DFT results

crystal  symmetry  case  functional  remark  result
D022 TiAl₃  I4/mmm, no. 139  -  RPBE  -  DOS within ~0.4 eV of E_F 0.453 states/eV per atom
monoclinic InGaAlBSb₄  Cm, no. 8  -  r²SCAN  -  DOS within ~0.4 eV of E_F 0.076 states/eV per atom; highest zone-center phonon frequency of the computed cell 482.9 cm⁻¹; formation energy referenced to the Cm phases of InGaAl₂Sb₄ and InGaB₂Sb₄ 40.82 meV atom⁻¹
hexagonal MgBe₇  P-6m2, no. 187  -  r2SCAN+D4  doubtful  DOS within ~0.4 eV of E_F 0.094 states/eV per atom
face-centered cubic Sn  -  -  PBE  doubtful  DOS within ~0.4 eV of E_F 0.545 states/eV per atom
rock-salt ZrC  Fm-3m, no. 225  -  LDA  -  DOS within ~0.4 eV of E_F 0.158 states/eV per atom
L12 PtAu₃  -  -  PBE  doubtful  DOS within ~0.4 eV of E_F 0.442 states/eV per atom
rhombohedral Sn₄As₃  R-3m, no. 166  -  SCAN  -  DOS within ~0.4 eV of E_F 0.315 states/eV per atom
TaNbRu6  P4/mmm  -  r2SCAN+rVV10  -  DOS within ~0.4 eV of E_F 1.077 states/eV per atom
trigonal Co₂Ni₂Cu₄Al₇  P3m1, no. 156  (0001) biaxial strain, ε_∥ = -3.6%, ε_⊥ = 0  PBE  -  DOS within ~0.4 eV of E_F 0.658 states/eV per atom; spin polarization around the Fermi energy -45.46 %; largest local magnetic moment (spin contribution) 1.327 μB; average in-plane stress (σ_xx + σ_yy)/2 (tensile > 0) -12.96 GPa
tetragonal LiNiH₂  P4/mmm, no. 123  -  r²SCAN  -  DOS within ~0.4 eV of E_F 0.203 states/eV per atom
B1 TiC  -  -  r²SCAN  -  DOS within ~0.4 eV of E_F 0.140 states/eV per atom
cubic BaHg  Pm-3m, no. 221  substitutional Al impurity at the Hg site, on 1 of 16 sublattice sites  PBE  -  DOS within ~0.4 eV of E_F 0.787 states/eV per atom
hexagonal ZrMoSe₄  P-6m2, no. 187  substitutional Te impurity at the Se site (next to 3 Zr), on 1 of 16 sublattice sites  r2SCAN+rVV10  doubtful: the average over energy may be far from the value at the Fermi level itself, and can even change the other way  DOS within ~0.4 eV of E_F 0.207 states/eV per atom
PbSiGe2  R3m  Sn substituting for Pb, 1 in 7  SCAN  -  DOS within ~0.4 eV of E_F 0.128 states/eV per atom
monoclinic Hf₅Nb₃N₈  P2/m, no. 10  under uniaxial strain of -1.5% in the [100] direction, other dimensions fixed  PBE  -  DOS within ~0.4 eV of E_F 0.320 states/eV per atom; E_strain 3.812 meV atom⁻¹; longitudinal stress in uniaxial tension (+) or compression (−) -7.042 GPa
cubic NiRuAl₂  Fm-3m, no. 225  -  WC  -  DOS within ~0.4 eV of E_F 0.365 states/eV per atom; formation energy referenced to the Pm-3m phases of RuAl and NiAl -30.54 meV atom⁻¹
cubic SrCd₃O₄  Pm-3m, no. 221  -  PBE+D3(BJ)  doubtful  DOS within ~0.4 eV of E_F 0.038 states/eV per atom
Si5C3Ge2  I-4m2  -  r²SCAN  -  DOS within ~0.4 eV of E_F 0.146 states/eV per atom
trigonal NbSiC₂  P3m1, no. 156  substitutional Ga impurity at the Si site (site 2 of 4), 25% Ga substitution  PBEsol  doubtful: the average over energy may be far from the value at the Fermi level itself, and can even change the other way  DOS within ~0.4 eV of E_F 0.240 states/eV per atom
SnWO4  I41md  -  LAK  -  DOS within ~0.4 eV of E_F 0.442 states/eV per atom
TaW2NbC3  Cm  -  r²SCAN  -  DOS within ~0.4 eV of E_F 0.379 states/eV per atom; formation energy referenced to the R3m phases of Ta₃NbC₃ and W₃NbC₃ 9.721 meV atom⁻¹
trigonal TiMoSSe₃  P3m1, no. 156  -  LDA  -  DOS within ~0.4 eV of E_F 0.278 states/eV per atom
tetragonal PdSe  P4₂/m, no. 84  substitutional Bi impurity at the Pd site (site 2 of 3), on 1 of 16 sublattice sites  r2SCAN+SOC  doubtful: the average over energy may be far from the value at the Fermi level itself, and can even change the other way  DOS within ~0.4 eV of E_F 0.221 states/eV per atom
rhombohedral Hf₂Ti₂C₃N  R-3m, no. 166  substitutional P impurity at the C site (next to 6 Hf), 16.7% P substitution  r²SCAN  -  DOS within ~0.4 eV of E_F 0.254 states/eV per atom